SrCuBiTe3 (strontium copper bismuth telluride) in P21/m, monoclinic; PET-OMat-S (machine-learned potential); arithmetic mean of the Voigt and Reuss shear moduli 14.82 GPa; Young's modulus (Voigt–Reuss–Hill average) 38.28 GPa; polycrystalline Poisson's ratio ν (Hill average) 0.291; speed of sound (longitudinal, polycrystalline) 2.827 km/s; speed of sound (shear waves, polycrystal) 1.534 km/s; Debye characteristic temperature from elastic data 159.5 K
YWF6 (yttrium tungsten fluoride) in Fm-3m, cubic; PET-MAD-S 1.6 (machine-learned potential); arithmetic mean of the Voigt and Reuss shear moduli 28.14 GPa; Young's modulus (Voigt–Reuss–Hill average) 76.64 GPa; elastic tensor component C11 252.9 GPa; elastic tensor component C12 12.03 GPa; elastic tensor component C44 3.63 GPa; polycrystalline Poisson's ratio ν (Hill average) 0.362
Au2CdI4 (gold cadmium iodide) in P-42m, tetragonal; PET-OMat-S (machine-learned potential); arithmetic mean of the Voigt and Reuss shear moduli 5.46 GPa; Young's modulus (Voigt–Reuss–Hill average) 14.59 GPa; elastic tensor component C11 19.31 GPa; elastic tensor component C12 11.89 GPa; elastic tensor component C13 12.92 GPa; elastic tensor component C33 18.90 GPa
RhNiSi3Ge in P21/m; PET-OMat-S (machine-learned potential); arithmetic mean of the Voigt and Reuss shear moduli 22.87 GPa; Young's modulus (Voigt–Reuss–Hill average) 65.04 GPa; maximum zone-centre phonon frequency ω_max of the modelled cell 357.5 cm⁻¹; total energy with respect to the Pm-ordered phase -1.320 meV atom⁻¹; polycrystalline Poisson's ratio ν (Hill average) 0.422; speed of sound (longitudinal, polycrystalline) 5.349 km/s
TaNi6Zn intermetallic in P-6m2, hexagonal; PET-OMat-S (machine-learned potential); arithmetic mean of the Voigt and Reuss shear moduli 74.59 GPa; Young's modulus (Voigt–Reuss–Hill average) 198.5 GPa; elastic tensor component C11 302.0 GPa; elastic tensor component C12 153.4 GPa; elastic tensor component C13 124.1 GPa; elastic tensor component C33 348.9 GPa
MoPt7 in I4/mmm; MACE-MPA-0 (machine-learned potential); arithmetic mean of the Voigt and Reuss shear moduli 80.76 GPa; Young's modulus (Voigt–Reuss–Hill average) 219.8 GPa; elastic tensor component C11 351.0 GPa; elastic tensor component C12 220.6 GPa; elastic tensor component C13 219.6 GPa; elastic tensor component C33 340.6 GPa
Ni2CuAg5 intermetallic in P2/m, monoclinic; EAM (force field); arithmetic mean of the Voigt and Reuss shear moduli 38.08 GPa; Young's modulus (Voigt–Reuss–Hill average) 103.1 GPa; maximum zone-centre phonon frequency ω_max of the modelled cell 221.8 cm⁻¹; energy relative to the composition-weighted average of NiCu3 and NiAg3 in their R-3m forms 30.60 meV atom⁻¹; polycrystalline Poisson's ratio ν (Hill average) 0.354; speed of sound (longitudinal, polycrystalline) 4.156 km/s
Ba2PtZnN (barium platinum zinc nitride) in P4/mmm, tetragonal; SevenNet-l3i5 (machine-learned potential); arithmetic mean of the Voigt and Reuss shear moduli 30.23 GPa; Young's modulus (Voigt–Reuss–Hill average) 76.19 GPa; elastic tensor component C11 86.30 GPa; elastic tensor component C12 17.89 GPa; elastic tensor component C13 15.65 GPa; elastic tensor component C33 256.5 GPa
Cl1 O6 Sr1 Tl1 in P312, trigonal; DFT-PBEsol; arithmetic mean of the Voigt and Reuss shear moduli 31.77 GPa; Young's modulus (Voigt–Reuss–Hill average) 84.91 GPa; elastic tensor component C11 176.6 GPa; elastic tensor component C12 116.3 GPa; elastic tensor component C13 43.38 GPa; elastic tensor component C33 95.64 GPa
NbV5 intermetallic in P-3m1, trigonal; PET-MAD-S 1.6 (machine-learned potential); arithmetic mean of the Voigt and Reuss shear moduli 25.21 GPa; Young's modulus (Voigt–Reuss–Hill average) 71.16 GPa; elastic tensor component C11 165.6 GPa; elastic tensor component C12 118.6 GPa; elastic tensor component C13 120.1 GPa; elastic tensor component C33 157.5 GPa
AuSnSb (gold tin antimonide) in P3m1, trigonal; PET-OMAD-S (machine-learned potential); arithmetic mean of the Voigt and Reuss shear moduli 10.24 GPa; Young's modulus (Voigt–Reuss–Hill average) 28.99 GPa; total energy with respect to the P-43m structure -26.27 meV atom⁻¹; polycrystalline Poisson's ratio ν (Hill average) 0.415; speed of sound (longitudinal, polycrystalline) 2.666 km/s; speed of sound (shear waves, polycrystal) 1.016 km/s
ScIn2AlN4 in Cmmm; DFT-PBEsol; arithmetic mean of the Voigt and Reuss shear moduli 116.9 GPa; Young's modulus (Voigt–Reuss–Hill average) 294.1 GPa; polycrystalline Poisson's ratio ν (Hill average) 0.258; speed of sound (longitudinal, polycrystalline) 7.360 km/s; speed of sound (shear waves, polycrystal) 4.203 km/s
LaAt3 in Cmcm; PET-MAD-S 1.6+D3(BJ) (machine-learned potential); arithmetic mean of the Voigt and Reuss shear moduli 11.96 GPa; Young's modulus (Voigt–Reuss–Hill average) 30.93 GPa; polycrystalline Poisson's ratio ν (Hill average) 0.293
Mg2 Se1 Sn3 Te4 in R3m, rhombohedral; PET-MAD-S 1.6 (machine-learned potential); arithmetic mean of the Voigt and Reuss shear moduli 24.53 GPa; Young's modulus (Voigt–Reuss–Hill average) 61.84 GPa; elastic tensor component C11 72.58 GPa; elastic tensor component C12 26.63 GPa; elastic tensor component C13 30.14 GPa; elastic tensor component C33 68.23 GPa
Ba2AlTaO6 in Fm-3m; PET-OMat-S (machine-learned potential); arithmetic mean of the Voigt and Reuss shear moduli 89.63 GPa; Young's modulus (Voigt–Reuss–Hill average) 227.1 GPa; elastic tensor component C11 236.2 GPa; elastic tensor component C12 125.2 GPa; elastic tensor component C44 123.6 GPa; maximum zone-centre phonon frequency ω_max of the modelled cell 747.2 cm⁻¹
ScPd2Cu in I4/mmm; PET-OMat-S (machine-learned potential); arithmetic mean of the Voigt and Reuss shear moduli 52.81 GPa; Young's modulus (Voigt–Reuss–Hill average) 139.9 GPa; elastic tensor component C11 179.6 GPa; elastic tensor component C12 99.55 GPa; elastic tensor component C13 116.2 GPa; elastic tensor component C33 173.7 GPa
Ta2MoAsP2 in Amm2; PET-MAD-S 1.6 (machine-learned potential); arithmetic mean of the Voigt and Reuss shear moduli 114.7 GPa; Young's modulus (Voigt–Reuss–Hill average) 282.9 GPa; polycrystalline Poisson's ratio ν (Hill average) 0.233; speed of sound (longitudinal, polycrystalline) 5.637 km/s; speed of sound (shear waves, polycrystal) 3.325 km/s; Debye characteristic temperature from elastic data 436.6 K
Sc3PdAl3Si2 (scandium palladium aluminum silicide) in P-62m, hexagonal; MACE-MPA-0 (machine-learned potential); arithmetic mean of the Voigt and Reuss shear moduli 64.18 GPa; Young's modulus (Voigt–Reuss–Hill average) 159.3 GPa; elastic tensor component C11 169.0 GPa; elastic tensor component C12 58.31 GPa; elastic tensor component C13 71.55 GPa; elastic tensor component C33 184.2 GPa
Ag4AuIn3 intermetallic in P2/m, monoclinic; PET-OMat-S (machine-learned potential); arithmetic mean of the Voigt and Reuss shear moduli 8.94 GPa; Young's modulus (Voigt–Reuss–Hill average) 25.69 GPa; polycrystalline Poisson's ratio ν (Hill average) 0.436; speed of sound (longitudinal, polycrystalline) 2.796 km/s; speed of sound (shear waves, polycrystal) 0.942 km/s; Debye characteristic temperature from elastic data 117.5 K
Sr2IrRhN2 in Pmmm; MACE-MPA-0 (machine-learned potential); arithmetic mean of the Voigt and Reuss shear moduli 35.37 GPa; Young's modulus (Voigt–Reuss–Hill average) 92.53 GPa; polycrystalline Poisson's ratio ν (Hill average) 0.308; speed of sound (longitudinal, polycrystalline) 4.142 km/s; speed of sound (shear waves, polycrystal) 2.182 km/s; Debye characteristic temperature from elastic data 274.3 K
BaCd2AgGe (barium cadmium silver germanide) in I4mm, tetragonal; PET-MAD-S 1.6 (machine-learned potential); arithmetic mean of the Voigt and Reuss shear moduli 23.90 GPa; Young's modulus (Voigt–Reuss–Hill average) 61.66 GPa; elastic tensor component C11 79.76 GPa; elastic tensor component C12 18.06 GPa; elastic tensor component C13 41.76 GPa; elastic tensor component C33 86.54 GPa
L12 TiNi3 in Pm-3m, cubic; MEAM (force field); arithmetic mean of the Voigt and Reuss shear moduli 75.24 GPa; Young's modulus (Voigt–Reuss–Hill average) 196.2 GPa; elastic tensor component C11 233.6 GPa; elastic tensor component C12 133.7 GPa; elastic tensor component C44 99.03 GPa; polycrystalline Poisson's ratio ν (Hill average) 0.304
NaBe2Zn2P3 in R3m, R3m order with 67% unlike pairs; PET-OMat-S+D3(BJ) (machine-learned potential); arithmetic mean of the Voigt and Reuss shear moduli 36.33 GPa; Young's modulus (Voigt–Reuss–Hill average) 91.39 GPa; maximum zone-centre phonon frequency ω_max of the modelled cell 627.0 cm⁻¹; E − E(R-3m order, 67% unlike pairs) -26.88 meV atom⁻¹; polycrystalline Poisson's ratio ν (Hill average) 0.258; speed of sound (longitudinal, polycrystalline) 5.683 km/s